First-principles data

Within r²SCAN with the coupling to phonons, AlB2-type ScB2 (P6/mmm) is found to have a Sommerfeld coefficient γ (r2SCAN, SOC-corrected where applicable) of 2.62 mJ/(mol K²). Experimentally, it has a Sommerfeld coefficient of 2.199 mJ/(mol K²).

Ag2PdSr8 (C2/m) was studied in r²SCAN, where its E above hull equals 34 meV/atom, its cohesive energy per atom equals 2.41 eV/atom, its electronic density of states at the Fermi level N(E_F) equals 0.72 per eV per atom, its Sommerfeld constant without mass enhancement equals 18.7 mJ/(mol K²) and its crystallographic density D_x equals 3.54 g/cc.